{"compound": "Al5NAs4", "space_group": "#160", "method": "GGA-PBEsol", "cell volume (hexagonal axes) [Å³]": 605.0, "number of atoms in the cell": 30}
{"compound": "NbTl3Se4", "space_group": "#217", "method": "PET-OMat-S (machine-learned potential)", "volume of the conventional unit cell [Å³]": 522.5, "number of atoms in the cell": 16, "volume per atom [Å³]": 32.66}
{"compound": "In2AgLiSe3S", "space_group": "#1", "method": "HSE12s", "cell volume (8 atoms) [Å³]": 210.6}
{"compound": "GaInSc2O6", "space_group": "#164", "method": "MACE-MPA-0 (machine-learned potential)", "volume of the unit cell [Å³]": 125.9, "number of formula units Z": 1}